Simulation summary

Sn<sub>2</sub>GeO<sub>4</sub> (space group P2<sub>1</sub>/c, no. 14)
functional: r2SCAN+rVV10
ΔE<sub>f</sub>: -1.53 eV/atom